DFT results

At the r2SCAN level, Na<sub>6</sub>RhF<sub>12</sub> in #2 shows an effective density of valence states at 300 K of 8.7e+20 per cm³, a distance to the next valence band of its spin of 0.08 eV and a distance to the valence top of the other spin of 0.18 eV. According to r2SCAN, Au<sub>2</sub>Am(SO<sub>4</sub>)<sub>4</sub> in #12 has an effective density of valence states at 300 K of 2.7e+20 per cm³, a distance to the next valence band of its spin of 0.32 eV and a distance to the valence top of the other spin of 1.52 eV. According to r2SCAN+U+rVV10, CsNa2WBr8 in P-1 has an effective density of valence states at 300 K of 1.9e+20 per cm³, a distance to the next valence band of its spin of 0.10 eV and a distance to the valence top of the other spin of 0.02 eV. At the r2SCAN+U level, K<sub>2</sub>WF<sub>7</sub> in #15 shows an effective density of valence states at 300 K of 1.2e+21 per cm³, a distance to the next valence band of its spin of 0.00 eV and a distance to the valence top of the other spin of 2.99 eV. At the r2SCAN+U level, CaTiSn(PO<sub>4</sub>)<sub>3</sub> in #161 shows an effective density of valence states at 300 K of 6.9e+20 per cm³, a distance to the next valence band of its spin of 0.00 eV and a distance to the valence top of the other spin of 2.56 eV. According to r2SCAN+U, La<sub>2</sub>NiAlO<sub>6</sub> in #12 has an effective density of valence states at 300 K of 1.3e+20 per cm³, a distance to the next valence band of its spin of 0.32 eV and a distance to the valence top of the other spin of 0.43 eV. At the r2SCAN+U level, MnV<sub>3</sub>(PO<sub>4</sub>)<sub>6</sub> in #1 shows an effective density of valence states at 300 K of 8.8e+20 per cm³, a distance to the next valence band of its spin of 0.95 eV and a distance to the valence top of the other spin of 0.97 eV. At the r2SCAN+U level, Na3LiNiSeO6 in C2 shows an effective density of valence states at 300 K of 1e+21 per cm³, a distance to the next valence band of its spin of 0.00 eV and a distance to the valence top of the other spin of 0.44 eV. According to r2SCAN+U, ZnCr<sub>2</sub>SnO<sub>6</sub> in #146 has an effective density of valence states at 300 K of 4.6e+20 per cm³, a distance to the next valence band of its spin of 0.04 eV and a distance to the valence top of the other spin of 1.02 eV. At the r2SCAN level, EuHfO<sub>3</sub>Cl in #12 shows an effective density of valence states at 300 K of 3.5e+20 per cm³, a distance to the next valence band of its spin of 0.00 eV and a distance to the valence top of the other spin of 0.53 eV. At the r2SCAN+rVV10 level, Rb<sub>3</sub>UPu<sub>3</sub>S<sub>8</sub> in #166 shows an effective density of valence states at 300 K of 1.3e+20 per cm³, a distance to the next valence band of its spin of 0.00 eV and a distance to the valence top of the other spin of 1.92 eV. At the r2SCAN+U level, Co<sub>2</sub>MnV<sub>3</sub>(PO<sub>4</sub>)<sub>6</sub> in #1 shows an effective density of valence states at 300 K of 5.4e+20 per cm³, a distance to the next valence band of its spin of 0.10 eV and a distance to the valence top of the other spin of 1.66 eV. According to r2SCAN+U, Ca<sub>3</sub>Co<sub>4</sub>O<sub>9</sub> in #1 has an effective density of valence states at 300 K of 9.6e+20 per cm³, a distance to the next valence band of its spin of 0.01 eV and a distance to the valence top of the other spin of 0.00 eV. At the r2SCAN+U level, Na2MnTiF8 in Cmmm shows an effective density of valence states at 300 K of 2.7e+20 per cm³, a distance to the next valence band of its spin of 1.40 eV and a distance to the valence top of the other spin of 2.90 eV. According to r2SCAN+U, CoV5(PO4)6 in P1 has an effective density of valence states at 300 K of 6.2e+20 per cm³, a distance to the next valence band of its spin of 0.20 eV and a distance to the valence top of the other spin of 0.92 eV. According to r2SCAN, Cs<sub>4</sub>(O<sub>2</sub>)<sub>6</sub>Cl in #204 has an effective density of valence states at 300 K of 1.2e+20 per cm³, a distance to the next valence band of its spin of 0.00 eV and a distance to the valence top of the other spin of 0.42 eV.